Simulation summary

When Ba2PtH6 (Cmce) is calculated with G₀W₀@HSE06, the min. E$_{g}$^dir (G0W0, HSE06 start) is 3.35 eV and the G0W0 offset of the lowest direct gap above the band gap (HSE06 starting point) is 0.04 eV.
We ran G₀W₀@HSE06 on PtNiK6H2S4O12Cl4 (#8) (start: HSE06) and found that its min. E$_{g}$^dir (G0W0, HSE06 start) is 5.20 eV and its G0W0 offset of the lowest direct gap above the band gap (HSE06 starting point) is 0.11 eV.